DFT results

PBE gives zinc-blende AlP (space group F-43m) (at 3 GPa) a calculated direct band gap of 3.381 eV. Experiment gives AlP (zincblende, F-43m) at ambient pressure a smallest direct gap of 3.63 eV (at zone centre, extrapolated to 0 K).
PBEsol predicts that CsCl-type HfRu has an electron-phonon resistivity at 300 K of 5.5 uOhm cm.
r2SCAN gives Ca3Ir4Si4 (space group I-43m, No. 217) a magnetic moment of 0.00 μ_B/atom.
HSE06 gives NaLiAlSb (space group F-43m) a mass per unit volume of 3.37 g cm⁻³ and a ΔE vs. competing phases of 359 meV per atom.
Boltzmann equation in r²SCAN, with Cu's mass set to 23 gives delafossite CuO2Y (space group R-3m, No. 166) (temperature: 300, grain: 20, mass of: Cu, mass: 23.0) a relative coherence contribution to the lattice thermal conductivity at room temperature (BTE, r2SCAN, one element's mass changed) of 0.0 %, a four-phonon scattering fraction for heat-carrying modes at room temperature from the Boltzmann transport equation with r2SCAN and an altered atomic mass for one element of 16 %, a Λ_50 at room temperature (phonon BTE, r2SCAN, mass of one element changed) of 135.9 nm and an average lattice thermal conductivity at room temperature for a grain size of 20 nm (BTE, r2SCAN, atomic mass of one element modified) of 5.41 W/(m·K).
the study of a defect (r²SCAN+rVV10, against HSE06's band edges) predicts that H(i) in KIO3 (potassium iodate) (space group P2_13, No. 198) has a formation energy of the defect with the Fermi level at mid-gap, under growth conditions that favour it of 1.43 eV.
r²SCAN+D4 gives CuLuS2 (space group Pnma, No. 62) a mass per unit volume of 6.45 g cm⁻³ and a ΔE vs. competing phases of -14 meV per atom.
r2SCAN predicts that RhB (rhodium monoboride) (space group Cmcm, No. 63) has a mass per unit volume of 9.65 g cm⁻³, a ΔE vs. competing phases of 95 meV per atom, an energy of cohesion of 6.16 eV per atom and a DOS at the Fermi level of 0.21 per eV per atom.
PBEsol predicts that HfN2Sc (space group R-3m, No. 166) has a magnetic moment of 0.00 μ_B/atom.
r2SCAN gives Ga8Ho3Ir3 (space group Immm, No. 71) an atomic volume of 17.7 Å³/atom.
PBE gives Hf3N4 (space group R-3m) a calculated bandgap energy of 1.09 eV. In the lab, Hf3N4 (cubic Th3P4 type, I-43d) shows a band gap of 1.8 eV (nearly direct; spectroscopy combined with theory, soft X-ray spectroscopy).
r2SCAN predicts that lime (calcia) has a magnetic moment of 0.00 μ_B/atom.